Calculated properties

Task: estimate the HSE06 hybrid DFT result for an interstitial H atom in a-ZrO2 (mean of the individual site values) (remark: this method failed its lab check; a learned potential made the glass; the carrier often lies away from the defect).
Answer: transition level ε(+1/0) measured from the VBM 4.52 eV, transition level ε(+1/0) measured down from the CBM 0.69 eV, transition level ε(0/-1) measured from the VBM 3.23 eV and transition level ε(0/-1) measured down from the CBM 1.98 eV

Q: What does r2SCAN meta-GGA give for a complex of C on the Al site and an O self-interstitial in α-Al2O3?
A: The transition level ε(+2/+1) measured from the VBM is 0.86 eV, the transition level ε(+1/-1) measured from the VBM is 2.09 eV and the transition level ε(-1/-3) measured from the VBM is 4.62 eV.

Q: What does EAM (force field) give for Fe7Co5Ni2 (space group P4/mmm, tetragonal)?
A: The Hill shear modulus is 60.37 GPa, the E_VRH is 161.8 GPa, the second-order elastic constant C11 is 195.2 GPa, the second-order elastic constant C12 is 155.4 GPa, the second-order elastic constant C13 is 154.9 GPa and the second-order elastic constant C33 is 194.3 GPa.

Q: What does r2SCAN meta-GGA give for Ca8AgIn2 (space group C2/m)?
A: The hyperbolic window width is 0.00 eV and the absorptive part ε2 of the interband dielectric function averaged from 800 to 2500 nm is 33.